Computed values

Calculations on FeCoB₂ (space group Pmn2₁) with r²SCAN yield a Fe-site Vzz of -3.11 ×10²¹ V/m², a η of the EFG at Fe of 0.56, a Co-site Vzz of -2.29 ×10²¹ V/m², a η of the EFG at Co of 0.40, a Co quadrupolar coupling constant CQ (absolute value) of 23.2 MHz and a highest Co NQR frequency of 4.90 MHz. Calculations on Al2GeSe (space group I-42d) with HSE06+SOC yield an intrinsic S at 900 K of -337 μV/K. Calculations on FrPa2F11 (space group Ibam) with r²SCAN yield an average volume per atom of 24.3 Å³ per atom. With DD-RSH-CAM, we obtain for a vacant sulfur site (VS) in Ge₄SeS₃ (space group P1̄) (site 2i at 0.3 0.81 0.85) (remark: further charges may be stable) an E(0/2+) - E_VBM of 0.56 eV, an E_CBM - E(0/2+) of 1.06 eV, an E(2−/0) - E_VBM of 0.87 eV and an E_CBM - E(2−/0) of 0.75 eV.